Calculated properties

Q: What does Boltzmann equation in r2SCAN give for Al$_2$ZnSiN$_4$ in Pmn2$_1$ (temperature: 300, grain: 20)?
A: The lattice thermal conductivity (κ$_{xx}$ + κ$_{yy}$ + κ$_{zz}$)/3 at 300 K (r2SCAN, BTE) is 68.22 W m⁻¹ K⁻¹, the worst-direction phonon thermal conductivity k$_{ph}$ at 300 K (Boltzmann transport, r2SCAN) is 60.29 W m⁻¹ K⁻¹, the ratio of largest to smallest principal lattice thermal conductivity at 300 K from the phonon Boltzmann equation at the r²SCAN level is 1.23, the mean fractional phonon linewidth at T = 300 K from r²SCAN Boltzmann transport calculations is 0.47 %, the wave-like tunneling fraction of the lattice thermal conductivity at 300 K from the Boltzmann transport equation with r2SCAN is 0.31 % and the isotropically averaged lattice contribution to the thermal conductivity for a crystallite size of 20 nm at 300 K (DFT, r2SCAN) is 8.1 W m⁻¹ K⁻¹.